First-principles data

crystal	space group	theory	shear modulus (VRH average) [GPa]	Hill-averaged Young's modulus [GPa]	stiffness matrix element C11 [GPa]	stiffness matrix element C12 [GPa]	stiffness matrix element C13 [GPa]	stiffness matrix element C33 [GPa]
rhombohedral CaLa$_2$Ru	R$\bar{3}$m, no. 166	PET-OMat-S (machine-learned potential)	9.71	25.27	47.07	15.59	11.22	27.80